First-principles data

At the HSE level, Tl3TbBi2Te6 in C2/m, monoclinic (remark: 4f levels left out) shows a computed least direct gap of 1.41 eV.
At the HSE level, Ca2PbCuF8 in P-1, triclinic shows a sizes of the largest moments within atomic spheres (Cu) of 0.81 μB.
According to r²SCAN, Li5TaO5 in C2/m, monoclinic has a vibrational free energy (50 K) of 73 meV/atom, a vibrational free energy (100 K) of 72 meV/atom, a vibrational free energy (200 K) of 66 meV/atom, a vibrational free energy (298 K) of 53 meV/atom, a vibrational free energy (600 K) of -22 meV/atom and a vibrational free energy (1000 K) of -176 meV/atom.
At the r²SCAN level, Zn3Al in Pmmm shows a shear modulus of 14.0 GPa, a Young's modulus of 40.0 GPa, a Poisson ratio of 0.42, a density of 6.23 g/cm³, a hydrostatic bulk modulus of 87.3 GPa and a universal anisotropy index of 22.
At the r²SCAN level, LaPtCuGe2 in P4/nmm, tetragonal shows a colour CIELAB (L*) of 74, a colour CIELAB (a*) of 0.00, a colour CIELAB (b*) of 6 and a colour CIELAB (C*) of 6.
According to TM, NaGaSe2 in I-42d, tetragonal has a volume of 25.4 Å³ per atom.
According to r²SCAN, Sc3O in P6_3/mcm, hexagonal (remark: doubtful: the average over energy may be far from the value at the Fermi level itself, and can even change the other way) has a density of states within about 0.2 eV of the Fermi level of 0.912 states/eV per atom.
According to r²SCAN, MgWO4 in P2/c, monoclinic (at 600 K) has a lattice thermal conductivity of 3.3 W/(m K), an isotopically pure lattice thermal conductivity of 3.3 W/(m K), a lattice thermal conductivity in 100 nm grains of 2.8 W/(m K), a lattice thermal diffusivity of 1.1 mm²/s, an isochoric heat capacity of 3.08 MJ/(m³ K) and a heat capacity weighted anharmonic linewidth percent of frequency of 4.5.
According to r²SCAN, KSmP2S7 in P21/c has a mean Bader charge (K) of 0.86 e, a mean Bader charge (Sm) of 1.98 e, a mean Bader charge (P) of 1.65 e and a mean Bader charge (S) of -0.88 e.
According to HSE, Cs2SrPa2O7 in I4/mmm, tetragonal has a computed least direct gap of 5.06 eV, a computed band gap with spin-orbit coupling of 4.60 eV and a computed least direct gap with spin-orbit coupling of 4.62 eV.
According to HSE, MnW(PO4)2 in P2_1/m, monoclinic has an electronic permittivity of 3.21, a refractive index of 1.79, a birefringence of 0.057, a reflectance below the gap of 0.081 and an electronic polarisability of 14.9 Å³ per formula unit.
At the r²SCAN level, a (130) slab of Sr2ZnHfS5 in Cmc2_1, orthorhombic (terminated by S over S and S, from the bulk band edges) shows a surface electron affinity of 4.43 eV.
According to r2SCAN+rVV10, C17H15N3S2 in P-1 has an electron effective mass of 5.00 electron masses.
According to r²SCAN, L12 Mn3Sb in Pm-3m, cubic has a mean Bader basin volume (Mn) of 13.8 Å³ and a mean Bader basin volume (Sb) of 23.7 Å³.
According to HSE, a nitrogen–nitrogen defect pair (N_O–N_O) in zircon (ZrSiO4) has a net spin moment (charge +1) of 1 μB, a net spin moment (charge 0) of 0 μB and a net spin moment (charge -2) of 0 μB.
At the r2SCAN with HSE06 band edges level, a carbon dopant on a silicon site (C_Si) in ordered TiPtSn0.5Si0.5 in Pm, monoclinic (site 1a at 0.25 0 0.24, in the growth that favours it most) shows a formation energy with Fermi level in mid gap of 4.70 eV.
According to r²SCAN, ErMgNi in P-62m, hexagonal has a bulk modulus of 75 GPa.
At the r²SCAN level, a (001) slab of Mg2Si5N8 in Cc, monoclinic (terminated by Si over Mg and, on the other side, terminated by Si over N) shows a mean surface energy of 2.50 J/m² and a mean tensile surface stress averaged over directions of 1.4 N/m.
According to r2SCAN+U, LaMnSbO6 in P312, trigonal has an electron density of states mass of 8.9 m_e, an effective density of conduction states at 300 K of 6.6e+20 per cm³, a distance to the next conduction band of its spin of 0.07 eV, a hole mass of 6.6 m_e, a hole density of states mass of 6.3 m_e and an effective density of valence states at 300 K of 4e+20 per cm³.
At the r2SCAN + spin-orbit coupling level, conduction-band electrons in ilmenite-type LiAsO3 shows a highest power factor over relaxation time (300 K) of 3.1 ×10¹⁰ W/(m K² s), a highest power factor over relaxation time (600 K) of 8.5 ×10¹⁰ W/(m K² s) and a highest power factor over relaxation time (900 K) of 15 ×10¹⁰ W/(m K² s).
According to r²SCAN, YHf2Pd9 in P4/mmm, tetragonal has an absorption of a small sphere in water (400 to 700 nm) of 6.6 μm²/μm³ and an absorption of a small sphere in water (700 to 1350 nm) of 1.3 μm²/μm³.
According to mBEEF, InBi in P4/nmm, tetragonal (+2.4% biaxial strain in the (110) plane, other dimensions held) has a mean in-plane stress, positive in tension of 1.293 GPa.
According to r2SCAN shifted to the HSE06 gap, Sr3H5Cl in Cmcm, orthorhombic has a refractive index at long wavelengths of 1.86, an electronic permittivity of 3.47, a refractive index at 589 nm of 1.92, a birefringence at long wavelengths of 0.010, a birefringence at 589 nm of 0.012 and a Abbe number of 20.
According to r²SCAN, Sr3Al3N5 in P-1, triclinic (at 600 K) has a frequency below which heat is carried (50%) of 56 cm-1 and a frequency below which heat is carried (90%) of 342 cm-1.